* GeBiTe3 (R-3): rVV10 cell volume V (hexagonal axes) 1043 Å³, number of atoms in the cell 30
* Mo4Hf (R-3m): PBEsol cell volume V (hexagonal axes) 242.2 Å³, number of formula units Z 3, volume per atom 16.14 Å³
* PbTe (lead(II) telluride) (P63/mmc): PBEsol cell volume V (Z = 2) 165.2 Å³
* In4TeSe2S (Cm): HSE06+D3(BJ) cell volume V 461.6 Å³, number of formula units Z 2, volume per atom 28.85 Å³
* SrCoP (I41md): r2SCAN cell volume V (12 atoms) 247.8 Å³
* TaW2Al5 (P4/mmm): r2SCAN cell volume V 123.5 Å³, number of atoms in the cell 8
* MoPa3 (Fm-3m): r2SCAN cell volume V (Z = 4) 353.4 Å³
* CoTiSi (Pnma): LDA cell volume V 148.5 Å³, number of formula units Z 4
* NiRu4Zr5 (P4/mmm): PBEsol cell volume V 167.0 Å³, number of formula units Z 1, volume per atom 16.70 Å³
* NiTiGe (Pnma): r2SCAN cell volume V (Z = 4) 164.5 Å³
* Cu2AgSbTe4 (I-42m): r2SCAN+rVV10 cell volume V 464.3 Å³, number of formula units Z 2, volume per atom 29.02 Å³
* CdMn2ZnTe4 (Cm): PBEsol cell volume V (16 atoms) 492.4 Å³, volume per atom 30.77 Å³